Simulation summary

compound & symmetry & functional & DOS effective mass m_d* of the conduction band [m_e] & conduction band effective density of states N_c at 300 K [cm^-3] & gap to the next-higher conduction band [eV] & effective mass of a hole (m*_h) [m_e] & m_dh* [m_e] & N_V (300 K) [cm^-3] \\
\hline
LuAuS₂ & No. 194 & r2SCAN+rVV10 & 1.9 & 6.6e+19 & 0.56 & 0.54 & 0.86 & 2e+19 \\
Ba4Pd3O9 & P1 & r2SCAN & 5.0 & 2.8e+20 & 0.02 & 10 & 9.6 & 7.5e+20 \\